Simulation summary

tetragonal BaSrTi2O6 (space group #107) was studied in r²SCAN shifted to the HSE06 gap, where its long-wavelength index of refraction equals 2.22, its electronic contribution to the dielectric constant equals 4.95, its 589 nm refractive index equals 2.31, its zero-frequency electronic birefringence Δn(0) equals 0.035, its birefringence at a wavelength of 589 nm equals 0.051 and its Vd equals 20. When Ba0.5Sr0.5TiO3 (alloy, Pm-3m) is measured, the refractive index is 1.97 (film, at 800 nm) and the electronic permittivity is 5.37 (298 K, square of refractive index, film deposited at 0% OMR, refractive index squared).

Within r²SCAN shifted to the HSE06 gap + spin-orbit coupling, cubic Tl2B12H12 (space group #202) is found to have a long-wavelength index of refraction of 1.88, an electronic contribution to the dielectric constant of 3.54, a 589 nm refractive index of 1.93, a Vd of 27, a direct optical absorption onset E_onset at 1 μm⁻¹ of 5.06 eV and a theoretical absorption onset relative to the band gap of 0.41 eV.